Computed values

[PBEsol] A15 Mo3Al [Pm-3n], uniaxial strain ∥ [111]: -1%: density of states within about 0.2 eV of the Fermi energy = 0.430 states/eV per atom, energy difference ΔE with respect to the unstrained lattice = 1.431 meV per atom, uniaxial stress (tension positive) = -2.936 GPa
[r²SCAN+rVV10] FrLiS [P4/nmm]: principal EFG component V_zz at the Fr site = 7.67 ×10²¹ V/m², EFG asymmetry parameter η at the Fr site = 0.00, principal EFG component V_zz at the Li site = 0.113 ×10²¹ V/m², EFG asymmetry parameter η at the Li site = 0.00, absolute value of eQV_zz/h at the lithium nucleus = 0.109 MHz, highest ν_NQR(Li) = 0.055 MHz
[r²SCAN+SOC] monoclinic RDP [P2_1/m], CB electrons: 300 K Seebeck coefficient when doped to 1e+18 carriers per cubic centimeter = -403 μV K⁻¹, 300 K Seebeck coefficient when doped to 1e+19 carriers per cubic centimeter = -213 μV K⁻¹, 300 K Seebeck coefficient when doped to 1e+20 carriers per cubic centimeter = -68 μV K⁻¹
[r²SCAN+rVV10] C8N2F4 [P2_12_12_1]: distance to the convex hull = 406 meV per atom, cohesive energy (E_coh) = 5.67 eV per atom, ρ = 1.89 g/cc
[r²SCAN+SOC] Ag2SnTeSe2 [Cmc2_1], CB electrons (remark: The undoped crystal's own electrons and holes change the coefficient by 10 μV/K or more up to 10¹⁸ per cm³ at 600 K and up to 10¹⁹ at 900 K, and the second set's often at heavier doping and lower temperature too. Those values hang on the gap, and on giving electrons and holes the same relaxation time. r2SCAN usually makes a gap too narrow. HSE06 gives these bands a gap of 0.63 eV): (PF/τ)_max (300 K) = 0.77 ×10¹⁰ W/(m K² s), (PF/τ)_max (600 K) = 3.0 ×10¹⁰ W/(m K² s), (PF/τ)_max (900 K) = 8.1 ×10¹⁰ W/(m K² s)
[r2SCAN] V6GaAl5 [Immm]: average QTAIM atomic volume of V = 13.4 Å3, average QTAIM atomic volume of Ga = 19.1 Å3, average QTAIM atomic volume of Al = 14.8 Å3
[DD-RSH-CAM] ordered ZnTe0.2Se0.8 [I-4m2], Li_Zn defect, atomic position 4e: 0, 0, 0.4: acceptor ionization energy (0/-1) = 0.09 eV, transition level ε(0/-1) measured down from the CBM = 2.52 eV
[r²SCAN+rVV10] InTaWAsSe2 [P3m1]: calculated band gap = 0.00 eV